LuCoSb (F-43m) by r2SCAN meta-GGA → total magnetic moment 0.00 μB/formula unit
Ir2Ga9 (Pc) by r2SCAN meta-GGA → total magnetic moment 0.00 μB/formula unit
hexagonal lutetium hafnium lead carbide (LuHfPbC) (P63mc, hexagonal) by DFT (PBEsol) → total magnetic moment 0.00 μB/formula unit
cubic Mn-Fe-Ni-Al compound MnFeNiAl (F-43m, cubic) by SCAN → total magnetic moment 4.00 μB/formula unit
ScFeC2 (P4/nmm) by r2SCAN meta-GGA → total magnetic moment 0.00 μB/formula unit
rhombohedral perovskite LaGaO3 by HSE06 hybrid DFT → total magnetic moment 0.00 μB/formula unit
hexagonal Ti-Mn-Fe compound Ti2MnFe3 (P63/mmc, hexagonal) by r2SCAN meta-GGA → total magnetic moment 6.97 μB/formula unit
tetragonal Na4TeO5 (I4/m, tetragonal) by r2SCAN meta-GGA → total magnetic moment 0.00 μB/formula unit
rhombohedral Bi4Te3S3 (R3m, rhombohedral) by r2SCAN+D4 → total magnetic moment 0.00 μB/formula unit
rhombohedral sodium nickel oxide (Na2NiO2) (R-3m, rhombohedral) by HSE06 hybrid DFT (remark: doubtful: it relaxed to a cell whose proportions differ from the given one's by over 8%; another spin order may be lower) → total magnetic moment 2.00 μB/formula unit
trigonal copper arsenide (Cu19As2) (P-3, trigonal) by r2SCAN meta-GGA → total magnetic moment 0.00 μB/formula unit
monoclinic potassium sodium ruthenium fluoride (K2NaRuF6) (P21/c, monoclinic) by r2SCAN meta-GGA → total magnetic moment 0.00 μB/formula unit